We ran HSE06 hybrid DFT on a N_i center in ScWN3 (space group P2_1/m, No. 11) (remark: further charges may be stable) and found that its transition level above valence band (+3/+1) is 1.01 eV, its transition level below conduction band (+3/+1) is 1.58 eV, its transition level above valence band (+1/0) is 1.58 eV, its transition level below conduction band (+1/0) is 1.00 eV, its transition level above valence band (0/-1) is 2.36 eV and its transition level below conduction band (0/-1) is 0.22 eV. We ran r2SCAN with HSE06 band edges on a Mg_Ga center in Lu3Ga5O12 (space group Ia-3d, No. 230) (16a site at (0, 0, 0)) (remark: further charges may be stable) and found that its transition level above valence band (0/-1) is 1.02 eV and its transition level below conduction band (0/-1) is 4.18 eV.